Calculated properties

Task: estimate the HSE06 hybrid DFT result for a substitutional N impurity at the S site (N_S) in RuPS (space group P2_1/c) (remark: further charges may be stable).
Answer: transition level above valence band (+1/-1) 0.39 eV and transition level below conduction band (+1/-1) 0.85 eV

Q: What does HSE06 hybrid DFT give for a Na interstitial defect (Na_i) in Ta–O glass (28.6 at.% Ta and 71.4 at.% O) (average over sites) (remark: this method failed its lab check; a learned potential made the glass; the carrier often lies away from the defect)?
A: The transition level above valence band (+1/0) is 4.52 eV and the transition level below conduction band (+1/0) is 0.36 eV.